{"compound": "sodium neptunium zirconium sulfide Na₃Np₂ZrS₆", "space_group": "C2/m", "method": "r2SCAN meta-GGA", "distance to the convex hull [meV/atom]": 27, "cohesive energy per atom [eV per atom]": 4.79, "DOS(EF) [per eV per atom]": 0.27, "unrenormalized Sommerfeld coefficient γ0 [mJ/(mol K²)]": 7.8, "calculated density [g cm⁻³]": 5.05, "ΔEf with SOC [eV per atom]": -1.811}
{"compound": "Ba-Mg-Zn compound BaMg₆Zn₂", "space_group": "P4/mmm", "method": "r2SCAN meta-GGA", "distance to the convex hull [meV/atom]": 28, "cohesive energy per atom [eV per atom]": 1.79, "DOS(EF) [per eV per atom]": 0.49, "unrenormalized Sommerfeld coefficient γ0 [mJ/(mol K²)]": 10.35, "calculated density [g cm⁻³]": 3.12}
{"compound": "Ni2CoTe2", "space_group": "Ibam", "method": "r2SCAN meta-GGA", "distance to the convex hull [meV/atom]": 145, "cohesive energy per atom [eV per atom]": 3.73, "DOS(EF) [per eV per atom]": 0.45, "unrenormalized Sommerfeld coefficient γ0 [mJ/(mol K²)]": 5.30, "calculated density [g cm⁻³]": 8.85, "ΔEf with SOC [eV per atom]": -0.006}
{"compound": "Ca2Pt3AlSi4", "space_group": "P-4m2", "method": "r2SCAN meta-GGA", "distance to the convex hull [meV/atom]": 20, "cohesive energy per atom [eV per atom]": 5.26, "DOS(EF) [per eV per atom]": 0.35, "unrenormalized Sommerfeld coefficient γ0 [mJ/(mol K²)]": 8.3, "calculated density [g cm⁻³]": 7.65, "ΔEf with SOC [eV per atom]": -0.900}